HfSe2 (C2/m)
functional: PET-MAD-S 1.6+D3(BJ) (machine-learned potential)
cell volume V (6 atoms): 150.7 Å³
volume per atom: 25.11 Å³

Mn2 Zn5 (C2/c)
functional: GGA-PBEsol
remark: not the ground state
volume of the conventional unit cell (28 atoms): 368.5 Å³
volume per atom: 13.16 Å³

Li2 N5 Ta3 (C2/m)
functional: r²SCAN+D3(BJ)
unit cell volume (40 atoms): 392.2 Å³

Cd2Sn2Sb3P (C2)
functional: r²SCAN+rVV10
unit cell volume: 509.3 Å³
number of formula units Z: 2

Ac1 H6 Rh1 (R$\bar{3}$m)
functional: PBEsol+SOC
volume of the conventional unit cell (hexagonal axes): 230.3 Å³
number of atoms in the cell: 24

Ge4NF4Cl (Cm)
functional: rVV10
volume of the conventional unit cell (20 atoms): 403.9 Å³

BaPbTiSnO6 (P4/nmm)
functional: SevenNet-l3i5+D3(BJ) (machine-learned potential)
cell volume (Z = 2): 267.1 Å³
volume per atom: 13.35 Å³

C1 Se2 (Cmce)
functional: rVV10
unit cell volume: 334.4 Å³
number of atoms in the cell: 12

O5 Sc2 Sr2 (C2/m)
functional: r2SCAN meta-GGA
unit cell volume: 266.6 Å³
number of formula units Z: 2
volume per atom: 14.81 Å³

Pt3 S5 Te1 (Cm)
functional: DFT-LDA
cell volume V (Z = 2): 332.8 Å³
volume per atom: 18.49 Å³

As2 Eu1 Ir2 (P4/nmm)
functional: r2SCAN meta-GGA
volume of the conventional unit cell (Z = 2): 183.3 Å³

YAl (Cmcm)
functional: revTPSS
cell volume: 194.4 Å³
number of atoms in the cell: 8

Ga2 O1 Ti6 (Fm$\bar{3}$m)
functional: SevenNet-0 (machine-learned potential)
volume of the conventional unit cell (Z = 4): 542.0 Å³

NaAsSe2 (Cc)
functional: r2SCAN meta-GGA
cell volume (16 atoms): 429.3 Å³

Br1 Cl1 Li1 O2 (C2/m)
functional: r²SCAN+D4
conventional cell volume: 392.4 Å³
number of formula units Z: 4

Ni1 Pt2 Zr1 (P4/mmm)
functional: HSE06 hybrid DFT
cell volume (4 atoms): 60.37 Å³